When RbMnSbTe3 in P21/m is calculated with r2SCAN+rVV10 shifted to the HSE06 gap, the refractive index extrapolated to infinite wavelength is 3.07, the high-frequency dielectric constant is 9.43, the refractive index at 589 nm is 4.25, the birefringence in the long-wavelength limit is 0.512, the double refraction for 589 nm light is 1.699 and the lowest photon energy with direct absorption coefficient α_dir ≥ 1 μm⁻¹ is 1.88 eV.
We ran DFT (PBEsol) on the tetragonal HfZn2Al (211) surface in P4/mmm and found that its surface energy per unit area is 2.04 J m⁻².